Calculated properties

LDA+U gives CrPbF6 (R-3, no. 148) (remark: another spin order may be lower) a magnetic moment of 2.0 μB/formula unit.
r²SCAN+rVV10 predicts that CuGe2AsTe (P21/c) has a magnetic moment of 0.00 μB per formula unit.
r²SCAN+rVV10 gives CsYZnTe3 (Cmcm) a net moment per formula unit of 0.00 μB.
r²SCAN+U predicts that NpKCl5 (C2/c, no. 15) has a total spin moment of 0.00 μB/formula unit.
r²SCAN+rVV10 gives In6S7 (P21/m) a magnetic moment of 0.00 μB/formula unit.
r²SCAN+rVV10 predicts that α-titanium nitride bromide has a magnetic moment per formula unit of 0.00 μB.
DFT (LDA) predicts that Al2GaMn2Ge (P4mm, no. 99) (remark: another spin order may be lower) has a net moment per formula unit of 3.73 μB.
r²SCAN+U predicts that CrInRbF4 (Cm, no. 8) has a magnetic moment of 0.00 μB/formula unit.
r²SCAN+rVV10 predicts that PdZn3Cd8Te12 (P1, no. 1) has a magnetic moment of 0.00 μB per formula unit.
DFT-r2SCAN predicts that pyrochlore scandium disilicate has a total spin moment per formula unit of 0.00 μB.
PBE+U predicts that Gd2OS2 (P21/c, no. 14) has a total spin moment of 0.00 μB/formula unit.
DFT (LDA) predicts that NiPtCo2Ru4 (Amm2, no. 38) (remark: another spin order may be lower) has a total magnetic moment of 2.72 μB per formula unit.